{"formula": "cubic Fe(110)/W(110) (Im-3m) stack, coincidence cell 3", "xc": "r2SCAN+rVV10", "work of separation [J/m²]": 5.63, "shortest distance across [Å]": 2.56, "contact potential [eV]": 0.0913}
{"formula": "hexagonal TaSi2(10-10)/cubic Mo(110) stack", "xc": "r2SCAN+rVV10", "work of separation [J/m²]": 4.31, "shortest distance across [Å]": 2.37, "contact potential [eV]": -0.206}
{"formula": "rhombohedral Sr2NI(10-14)/hexagonal MoSe2(0001) stack", "xc": "r2SCAN+rVV10", "work of separation [J/m²]": 0.394, "shortest distance across [Å]": 3.30, "interface dipole [eV]": -0.696}
{"formula": "F-43m YPtSb(110) on Fm-3m NaF(100), fit 2", "xc": "r2SCAN+rVV10", "work of separation [J/m²]": 0.608, "shortest distance across [Å]": 2.31, "interface dipole [eV]": 2.21}
{"formula": "Ir(111)/PbF2(111) interface", "xc": "r2SCAN+rVV10", "remark": "this method failed a lab check: a work of adhesion's change between two substrates", "work of separation [J/m²]": 0.86, "work of adhesion (at most twice the metal's surface energy) [J/m²]": 0.86, "contact angle [degrees]": 135}
{"formula": "P21/m TiS3(001) on I41/a AgTcO4(001)", "xc": "r2SCAN+rVV10", "work of separation [J/m²]": 0.27, "shortest distance across [Å]": 2.95, "interface dipole [eV]": -0.34}
{"formula": "tetragonal In(101)/hexagonal Al5C3N(0001) stack", "xc": "r2SCAN+rVV10", "remark": "this method failed a lab check: work of separation", "work of separation [J/m²]": 0.798}
{"formula": "cubic LaPd3(111)/InSe(0001) (P6_3/mmc) stack", "xc": "r2SCAN+rVV10", "remark": "this method failed a lab check: work of separation", "work of separation [J/m²]": 1.11}
{"formula": "orthorhombic RuAl2(001)/cubic GaN(110) stack", "xc": "r2SCAN+rVV10", "work of separation [J/m²]": 2.00, "shortest distance across [Å]": 1.93, "interface dipole [eV]": -0.0531}
{"formula": "hexagonal WSe2(0001)/tetragonal AgAlTe2(103) stack", "xc": "r2SCAN+rVV10", "work of separation [J/m²]": 0.22, "shortest distance across [Å]": 2.82, "interface dipole [eV]": -0.38}
{"formula": "I4/mcm CoSn2(110) on P63mc CdBr2(0001) [4H polytype]", "xc": "r2SCAN+rVV10", "remark": "this method failed a lab check: work of separation", "work of separation [J/m²]": 0.21}
{"formula": "P-3m1 Nd2O3(01-11) on P21/m PbTi3O7(001), fit 4", "xc": "r2SCAN+rVV10", "work of separation [J/m²]": 1.93, "shortest distance across [Å]": 1.88, "interface dipole [eV]": -1.63}